Computed values

C8H12BrNO3 (P1)
functional: r2SCAN+rVV10
shear modulus: 6.4 GPa
Young's modulus (Y): 16.1 GPa
Poisson ratio: 0.27
crystal density: 1.79 g/cm^3
bulk modulus −V(∂P/∂V): 11.5 GPa
universal anisotropy: 1.2

Mn1 Rh3 Ti2 (Cmmm)
functional: DFT-r2SCAN
shear modulus: 65.0 GPa
Young's modulus (Y): 176 GPa
Poisson ratio: 0.35
crystal density: 8.79 g/cm^3
bulk modulus −V(∂P/∂V): 195 GPa
universal anisotropy: 1.5

C12H10Co2O11S2 (C2/c)
functional: r2SCAN+rVV10
shear modulus: 14.6 GPa
Young's modulus (Y): 39.1 GPa
Poisson ratio: 0.34
crystal density: 2.26 g/cm^3
bulk modulus −V(∂P/∂V): 28.5 GPa
universal anisotropy: 7.2

V3WTe7Se (R3m)
functional: r2SCAN+rVV10
shear modulus: 23.1 GPa
Young's modulus (Y): 57.5 GPa
Poisson ratio: 0.24
crystal density: 7.18 g/cm^3
bulk modulus −V(∂P/∂V): 31.8 GPa
universal anisotropy: 1.9

Cs1 P1 Sr1 (P4/nmm)
functional: r2SCAN+rVV10
shear modulus: 9.3 GPa
Young's modulus (Y): 24.5 GPa
Poisson ratio: 0.31
crystal density: 3.65 g/cm^3
bulk modulus −V(∂P/∂V): 21.8 GPa
universal anisotropy: 2.0

LuRhO3 perovskite
functional: DFT-r2SCAN
shear modulus: 77 GPa
Young's modulus (Y): 206 GPa

Be1 Ir2 Si1 (P21)
functional: DFT-r2SCAN
shear modulus: 102 GPa
Young's modulus (Y): 269 GPa

Ag3 C6 K2 N6 Na1 (P-31m)
functional: DFT-r2SCAN
shear modulus: 6.8 GPa
Young's modulus (Y): 18.3 GPa
Poisson ratio: 0.34
crystal density: 2.71 g/cm^3
bulk modulus −V(∂P/∂V): 14.3 GPa
universal anisotropy: 3.2

Ca1 Ge1 Ni2 (P63/mmc)
functional: DFT-r2SCAN
shear modulus: 41 GPa
Young's modulus (Y): 105 GPa

σ-Nb2Al
functional: DFT-r2SCAN
shear modulus: 89.3 GPa
Young's modulus (Y): 227 GPa
Poisson ratio: 0.27
crystal density: 6.89 g/cm^3
bulk modulus −V(∂P/∂V): 167 GPa
universal anisotropy: 0.03
experiment: density 6.87 g/cm³

TiW2O8 (C2/c)
functional: DFT-r2SCAN
shear modulus: 50 GPa
Young's modulus (Y): 132 GPa

Ga1 Ge2 Rh1 (Cmcm)
functional: DFT-r2SCAN
shear modulus: 55.7 GPa
Young's modulus (Y): 145 GPa
Poisson ratio: 0.30
crystal density: 8.01 g/cm^3
bulk modulus −V(∂P/∂V): 121 GPa
universal anisotropy: 0.41